DFT results

Ga2RhLa5 (space group #55) was studied in r2SCAN meta-GGA, where its volume per atom equals 29.6 Å3/atom.

Within HSE06 hybrid DFT, Ti12Bi13La3O48 (space group #1) is found to have a theoretical Eg^SOC of 3.55 eV.